Formula, Symmetry, Case, Method, Remark, Result
"I-42d CuInSe2(101)/I-42d MgGeAs2(101) stack, fit 2", -, -, r²SCAN+rVV10, -, work of separation 0.90 J/m²; shortest distance across 2.30 Å; interface dipole 0.31 eV
B4AlP3As2, #160, -, PET-MAD-S 1.6 (machine-learned potential), -, bulk modulus 122 GPa
rubidium neptunium plutonium oxide (Rb4NpPu3O12), #139, -, r²SCAN+U, -, volume 16.0 Å³/atom
Al4BAs4Sb, #160, -, PBEsol, -, elastic constant C44 33.13 GPa; Poisson's ratio (Hill average) 0.285; Vickers hardness (empirical estimate) 5.385 GPa; longitudinal speed of sound in a polycrystal 5.416 km/s; transverse speed of sound in a polycrystal 2.972 km/s; elastic Debye temperature 350.9 K
cubic hafnium(IV) nitride, -, electron transport, HSE06 + spin-orbit coupling, -, Seebeck coefficient at 900 K (doping 1e+18 per cm³) -576 μV/K; Seebeck coefficient at 900 K (doping 1e+19 per cm³) -379 μV/K; Seebeck coefficient at 900 K (doping 1e+20 per cm³) -192 μV/K; Seebeck coefficient at 900 K (doping 1e+21 per cm³) -62 μV/K
chromium manganese aluminum boride (CrMnAlB2), #38, -, r2SCAN, -, "electrons per atom (filled shells, Cr 3d) 5.3; band centre from the Fermi level (filled shells, Cr 3d) -2.54 eV; electrons per atom (filled shells, Mn 3d) 5.9; band centre from the Fermi level (filled shells, Mn 3d) -2.65 eV; electrons per atom (filled shells, Al 3p) 2.1; band centre from the Fermi level (filled shells, Al 3p) -4.54 eV"
barium calcium silicide (BaCa3Si8), #155, -, MACE-MPA-0 (machine-learned potential), -, volume 22.5 Å³/atom
Ga2SrSi2O8, #14, "lanthanum on the strontium site (LaSr), in the growth that favours it most", r²SCAN with HSE06 band edges, further charges may be stable, formation energy with Fermi level in mid gap -0.65 eV